DFT results

crystal; symmetry; theory; remark; result
tetragonal Nd4As3Se; I4/mmm; r²SCAN+rVV10; -; "unit cell volume 430.9 Å³; number of formula units Z 2"
cubic barium lead oxide; Pm-3m; PBEsol; -; unit cell volume (Z = 1) 78.38 Å³
cubic ZnCd3Te4; P-43m; PET-MAD-S 1.6 (machine-learned potential); -; "unit cell volume 267.1 Å³; number of formula units Z 1"
triclinic CdNaSe; P-1; r²SCAN+rVV10; -; "unit cell volume (6 atoms) 146.4 Å³; volume per atom 24.40 Å³"
rhombohedral FeCo3S8; R-3; r2SCAN; -; unit cell volume (hexagonal axes, Z = 3) 498.2 Å³
hexagonal Ga2Ni3Pr; P-62m; PBE; -; "unit cell volume 284.6 Å³; number of atoms in the cell 18"
tetragonal PtRh2Mn; I-4m2; r2SCAN; -; "unit cell volume 113.4 Å³; number of formula units Z 2"
orthorhombic CoMg3Ca4S8; Fmm2; PBEsol; doubtful; "unit cell volume (64 atoms) 1287 Å³; volume per atom 20.11 Å³"
Ni3O4 spinel; -; PBE+U; -; unit cell volume (Z = 8) 533.2 Å³
molybdenum; -; r2SCAN; -; unit cell volume (2 atoms) 31.36 Å³
monoclinic AuAgSiSe3; Cc; r2SCAN; -; unit cell volume (24 atoms) 599.0 Å³
trigonal ScPd2Te4; P-3m1; r²SCAN+rVV10; -; "unit cell volume (7 atoms) 166.1 Å³; volume per atom 23.73 Å³"
trigonal TiSi3C4; P3m1; LDA; -; unit cell volume (8 atoms) 86.28 Å³
ZnTi2N MAX phase; -; PBEsol; -; "unit cell volume (Z = 2) 102.1 Å³; volume per atom 12.76 Å³"
rhombohedral ordered Si0.25Ge0.75; R3m; PET-MAD-S 1.6 (machine-learned potential); -; "unit cell volume (hexagonal axes) 265.5 Å³; number of atoms in the cell 12"
ZrAuLi2; Pmm2; PET-MAD-S 1.6 (machine-learned potential); doubtful: it relaxed to a cell whose proportions differ from the given one's by over 8%; "unit cell volume 73.37 Å³; number of atoms in the cell 4"
hexagonal VBiSe4; P-6m2; r²SCAN+rVV10; -; "unit cell volume 145.0 Å³; number of formula units Z 1"
tetragonal CuIr3Ti2Si4; P-4m2; HSEsol; -; unit cell volume (Z = 1) 143.2 Å³
hexagonal MoBO3; P6322; r2SCAN; -; "unit cell volume (10 atoms) 101.6 Å³; volume per atom 10.16 Å³"
orthorhombic Sn2HfPb3O9; Cmmm; PBE; -; unit cell volume (30 atoms) 424.7 Å³
Rh5Pt2; I4/mmm; r2SCAN; -; "unit cell volume (Z = 2) 198.4 Å³; volume per atom 14.17 Å³"
monoclinic AuSr2AsO6; C2/m; PBEsol; -; unit cell volume (20 atoms) 263.3 Å³
monoclinic CrBi2CuO6; C2/m; PET-OMat-S (machine-learned potential); doubtful: it relaxed to a cell whose proportions differ from the given one's by over 8%; "unit cell volume 257.5 Å³; number of formula units Z 2; volume per atom 12.87 Å³"
cubic AgCu4Au; F-43m; HSE06; -; "unit cell volume (24 atoms) 334.5 Å³; volume per atom 13.94 Å³"
tetragonal InZnHgAgS4; I-4; r2SCAN; -; unit cell volume (16 atoms) 376.2 Å³
monoclinic AlW5; C2/m; PBEsol; -; unit cell volume (12 atoms) 186.1 Å³
rhombohedral Hg4MgTe5; R3m; MS1; -; "unit cell volume (hexagonal axes) 1036 Å³; number of formula units Z 3"
SnGe2SiSe8; P-4; PET-OMat-S (machine-learned potential); -; "unit cell volume 366.9 Å³; number of formula units Z 1"
orthorhombic Ga2Ni7Ti4; Pbam; PBE; -; "unit cell volume 340.1 Å³; number of atoms in the cell 26"
cubic MnRb2Cl6; Fm-3m; r²SCAN+U+rVV10; -; unit cell volume (Z = 4) 930.2 Å³
orthorhombic WV2TiO10; Pmn21; r²SCAN+rVV10; -; "unit cell volume 430.2 Å³; number of atoms in the cell 28"
monoclinic Mn2O4H; P21/m; r²SCAN+U; -; "unit cell volume (Z = 2) 124.7 Å³; volume per atom 8.910 Å³"